rhombohedral CsGeBr3 (R3m) by PET-OMAD-S (machine-learned potential) → volume of the unit cell (hexagonal axes, 15 atoms) 502.8 Å³, volume per atom 33.52 Å³
PbCd3S4 (Pm) by PET-OMAD-S+D3(BJ) (machine-learned potential) → unit-cell volume (Z = 1) 199.8 Å³, volume per atom 24.98 Å³
triclinic AlPSSe3 (P1, #1) by OFR2 → cell volume 149.0 Å³, number of atoms in the cell 6
monoclinic Ga2PAs (Cm, #8) by PET-OMAD-S (machine-learned potential) → volume of the unit cell 341.7 Å³, number of formula units Z 4, volume per atom 21.35 Å³
hexagonal La2Pt4Ga3Al3 (P6/mmm, #191) by PET-MAD-S 1.6 (machine-learned potential) → cell volume V 222.4 Å³, number of formula units Z 1, volume per atom 18.53 Å³
cubic Ti4Fe4CoIr3In4 (P-43m, #215) by DFT (r2SCAN) (remark: doubtful) → conventional cell volume (16 atoms) 243.4 Å³
monoclinic Ir4CuAuZn6 (C2/m, #12) by hybrid DFT (HSE06) → unit cell volume 331.9 Å³, number of atoms in the cell 24
hexagonal close-packed titanium by DFT (LDA) → unit-cell volume (2 atoms) 32.16 Å³
diamond cubic Si (Fd-3m) by GFN1-xTB (tight binding) → unit cell volume (8 atoms) 175.9 Å³
tetragonal TiNbS (P4/nmm, #129) by r²SCAN+D3(BJ) → conventional cell volume 98.17 Å³, number of atoms in the cell 6
PdAuSiSb (P3m1) by DFT-PBEsol → unit-cell volume (4 atoms) 76.62 Å³, volume per atom 19.16 Å³
orthorhombic InGa3PAs3 (Pmm2, #25) by DFT-PBEsol → volume of the conventional unit cell (8 atoms) 186.2 Å³